Computed values

compound  space group  case  method  remark  result
monoclinic Mn$_{3}$O$_{2}$F$_{6}$  Pc  -  r2SCAN+U  -  calculated density 4.13 g cm⁻³
amorphous W60Zr24B16  -  -  r²SCAN  a learned potential made the glass; this method failed its lab check  thermal conductivity at 100 K 1.89 W m⁻¹ K⁻¹; thermal conductivity at 150 K 2.68 W m⁻¹ K⁻¹; thermal conductivity at 200 K 3.43 W m⁻¹ K⁻¹; thermal conductivity at 250 K 4.18 W m⁻¹ K⁻¹; thermal conductivity at 400 K 6.40 W m⁻¹ K⁻¹; thermal conductivity at 500 K 7.91 W m⁻¹ K⁻¹
C19H13N  C2/c  -  r2SCAN+rVV10 shifted to the HSE06 gap  -  theoretical absorption onset energy minus bandgap 0.04 eV; threshold energy for direct absorption of 10 per micrometer 2.71 eV; direct absorption coefficient at 589 nm 0.00 per μm; maximum theoretical PV efficiency for a 0.5-micrometer-thick absorber (direct absorption only) 9.5 %
trigonal Co$_{7}$Pd$_{4}$Ni$_{3}$  P3m1  -  PET-OMat-S (machine-learned potential)  -  shear modulus (VRH average) 69.43 GPa; Hill Young's modulus E$_{H}$ 185.1 GPa; C11 300.0 GPa; C12 146.4 GPa; C13 114.2 GPa; C33 311.9 GPa
triclinic Mg$_{2}$Zn$_{4}$Ga$_{3}$  P$\bar{1}$  -  r²SCAN  -  spectral width of the indefinite-permittivity range 0.00 eV; average interband ε₂ between 800 and 2500 nm 59
Ag3Ga3SiSe8  P-4  -  r2SCAN+rVV10 and r2SCAN  signs depend on the cell's orientation  piezoelectric coefficient e14 0.23 C m⁻²; piezoelectric coefficient e15 -0.08 C m⁻²; piezoelectric coefficient e31 0.02 C m⁻²; piezoelectric coefficient e36 0.10 C m⁻²
rhombohedral MgPbMn$_{2}$Te$_{4}$  R3m  keeping the MgHgMn$_{2}$Te$_{4}$ lattice  PBEsol+DMFT  -  largest lasting magnetic moment of any d shell in the paramagnetic regime 4.802 Bohr magnetons; largest instantaneous d-shell moment m$_{inst}$ 4.823 Bohr magnetons
trigonal Pb$_{2}$(BO$_{3}$)Br  P321  Si$_\text{B}$  r2SCAN with HSE06 band edges  -  transition level (1+/1-) above E$_{v}$ 3.23 eV; transition level (1+/1-) below E$_{c}$ 1.06 eV
orthorhombic Sc$_{2}$AuAs  Cmcm  -  r²SCAN  -  reflectance dip wavelength 710 nm; reflectance at the dip 42 %
TaRu on silicon(001)  -  -  r2SCAN with HSE06 band edges  this method failed its lab check  electron barrier height 0.55 eV; hole barrier height 0.57 eV
orthorhombic Rb$_{2}$LiPS$_{4}$  Fddd  -  r2SCAN + spin-orbit coupling  -  spin splitting of the valence band 0.00 meV; k-linear spin-splitting coefficient of the valence band 0.00 eV Å; energy separation of the spin-split conduction bands 0.00 meV; spin-splitting parameter α of the conduction band 0.00 eV Å
tetragonal V$_{2}$Pd$_{3}$  I4/mmm  -  r²SCAN  -  unscreened Drude plasma energy 3.68 eV; energy of the lowest-lying plasmon 9.87 eV; quasi-static Q$_{LSPR}$ (−ε$_{1}$/ε$_{2}$) at 633 nm 0.19; fraction of incident sunlight absorbed by an opaque specimen 35 %; fraction of daylight transmitted by a 10-nm-thick film 20 %; average interband ε₂ between 800 and 2500 nm 55
monoclinic C$_{18}$H$_{10}$Cl$_{2}$As$_{2}$  P2$_{1}$/c  -  rVV10  -  volume 12.3 Å³ per atom
monoclinic YICl$_{2}$  C2/m  -  r2SCAN+rVV10  -  E above hull 22 meV atom⁻¹; atomisation energy per atom 4.43 eV atom⁻¹; calculated density 3.47 g cm⁻³; SOC-corrected formation energy -2.316 eV atom⁻¹
Ca2ZrPt3Si4  P-4m2  -  r²SCAN  -  electric field gradient (EFG) V$_{zz}$ at calcium nuclei 1.22 ×10²¹ V/m²; quadrupole asymmetry parameter for calcium 0.60; size of the Ca NMR quadrupolar coupling C$_{Q}$ 1.20 MHz; highest zero-field quadrupole resonance frequency of the Ca nuclei 0.247 MHz; electric field gradient (EFG) V$_{zz}$ at zirconium nuclei 3.14 ×10²¹ V/m²; quadrupole asymmetry parameter for zirconium 0.00
tetragonal tin dioxide (100) covered by rhombohedral cadmium chloride (0001)  -  -  r2SCAN+rVV10  -  work of separation per unit area 0.237 J m⁻²; shortest nearest-neighbor distance across the interface 3.09 angstrom; interface dipole barrier -0.306 eV